First-principles data

r²SCAN run on Fe5Co4Ni(1 1 0) surface [P4/m], 8.8 Å film finished: E_vac − E_F = 4.15 eV
r²SCAN run on B2 WMo(1 1 0) surface, outermost layer WMo, subsurface WMo finished: E_vac − E_F = 4.70 eV
r²SCAN+D4 run on ZrTe3 [Cmcm], (010) surface finished: E_vac − E_F = 4.20 eV
r²SCAN run on RhBe [Pm-3m], (111) surface, ending in Rh over Be finished: E_vac − E_F = 4.36 eV
r²SCAN+rVV10 run on Ba6Bi3O(2 2 1) surface [Cmc21], outermost layer Ba, subsurface Ba and 2 Ba finished: E_vac − E_F = 2.44 eV
AM05 run on LaIn, film, in (110) orientation,, about 14 Å thick, with Cd for the outermost In finished: E_vac − E_F = 2.37 eV
GGA-PBEsol run on VSn2(0 1 0) surface [Fddd] finished: E_vac − E_F = 4.28 eV
HSE run on CaZn(1 1 0) surface [Pm-3m], 20.4 Å film finished: E_vac − E_F = 3.06 eV
r²SCAN run on La5Tl3(1 1 0) surface [I4/mcm], outermost layer 2 La, subsurface Tl finished: E_vac − E_F = 2.91 eV
HSE run on PdAgSn2, film, in (11-20) orientation,, about 10 Å thick, with Ga for the outermost Sn finished: E_vac − E_F = 4.14 eV
r²SCAN run on RuNb3S6 [P6322], (10-11) surface, ending in S over S, Nb, S, S, Nb, S, S, Nb, S and Ru finished: E_vac − E_F = 5.03 eV
r²SCAN run on BiNiSe(1 0 0) surface [P213] finished: E_vac − E_F = 4.39 eV
r²SCAN run on Ti2MoCu(0 0 1) surface [P4/nmm] finished: E_vac − E_F = 3.32 eV
HISS run on MoCoNi2Si5(1 0 0) surface [I-4m2], 3.8 Å film finished: E_vac − E_F = 4.63 eV
r²SCAN run on vanadium sesquisulfide(1 1 -1) surface [P-1], outermost layer 3 S, subsurface 4 V finished: E_vac − E_F = 5.04 eV
r²SCAN+rVV10 run on Y4IrTe2Se [P2/m], (100) surface, ending in half a plane of TeSe over Y finished: E_vac − E_F = 4.70 eV